In2Zn5TeSe7 [Cm] by PET-OMAD-S+D3(BJ) (machine-learned potential) -> unit cell volume (Z = 2) 718.8 Å³
GaMo2Ta [P4/mmm] by PET-OMAD-S (machine-learned potential) -> unit cell volume 62.28 Å³, number of atoms in the cell 4, volume per atom 15.57 Å³